First-principles data

At the DFT-r2SCAN level, the (100) facet of Ru$_5$Al$_4$Ge (ruthenium aluminum germanide) in #123 (outermost layer 5 Ru, subsurface Al$_4$Ge and, on the other side, outermost layer Al$_4$Ge, subsurface 5 Ru) shows an average surface energy of the two slab faces of 2.77 J/m² and a mean tensile surface stress τ (in-plane average) of 0.9 N/m. According to PBEsol+DMFT at 600 K with a fixed double counting, paramagnetic, Ru$_3$Al$_2$Ge$_4$ (ruthenium aluminum germanide) in #63 has a paramagnetic DMFT band gap of 0.0 eV, a m*/m$_{band}$ (DMFT) of 1.09, a DMFT Sommerfeld coefficient per mole of formula units of 9.6 mJ/(mol K²), an instantaneous local moment from dynamical mean-field theory of 1.449 μB and a local magnetic moment at long times in dynamical mean-field theory of 0.09 μB. At the r2SCAN+rVV10 level, melt-quenched amorphous aluminum silicon boron oxynitride (Al$_{0.6}$Si$_{0.26}$B$_{0.14}$O$_{1.087}$N$_{0.362}$) (remark: a learned potential made the glass) shows a ρ of 2.916 g/cc, an E of 145 GPa, an average cation coordination of 4.11, a mean bond length ⟨d⟩ of 1.750 angstrom and a formation energy of -2.52 eV/atom. At the PET-OMat-S (machine-learned potential) level, In2HgTe2 in P21/m shows a ΔE$_f$ of -0.22 eV/atom. According to DFT-r2SCAN, KAgRu$_2$O$_8$ (potassium silver ruthenium oxide) in #12 has an average ruthenium spin moment with its induced spin polarisation included of 0.99 μB. At the DFT-r2SCAN level, the (221) facet of Nb$_2$MoGe$_2$ (niobium molybdenum germanide) in #127 shows a work function φ of 4.37 eV. According to DFT-r2SCAN, V$_3$AlC (vanadium aluminum carbide) in #63 (remark: without LO-TO splitting) has a highest optical phonon frequency at Γ of 704 cm⁻¹. According to PBE0, substitutional titanium on the hafnium site in hafnon (HfSiO$_4$) has a (+1/0) CTL above the VBM of 0.48 eV, a (0/-1) CTL above the VBM of 4.17 eV and a (-1/-2) CTL above the VBM of 6.77 eV. At the r2SCAN+rVV10 level, fcc aluminum(111) covered by fcc platinum(111) shows a work of separation of 5.51 J/m², a minimum distance across the interface d$_{min}$ of 2.52 angstrom and a work function difference (Pt minus Al) of 1.71 eV. At the DFT-r2SCAN level, AgCu(SeO$_4$)$_2$ in #2 shows a shear modulus of 26.0 GPa, an E of 66.1 GPa, a Poisson ratio (ν) of 0.27, a mass density of 4.75 g/cc, an incompressibility K of 38.9 GPa and a universal anisotropy factor A$_U$ of 1.7. At the DFT-r2SCAN level, YNi4Ga in Cmmm shows a density of states at the Fermi level of 0.47 per eV per atom. At the r2SCAN+rVV10 level, sodalite-type Ca$_4$Al$_6$O$_{13}$ shows a mass density of 2.61 g/cc, a ΔE vs. competing phases of 71 meV atom⁻¹ and an E$_{coh}$ per atom of 6.28 eV/atom. In the lab, Ca4Al6O13 (I-43m) shows a density of 2.5 g/cm³ (sodalite type, single crystal, directly measured density).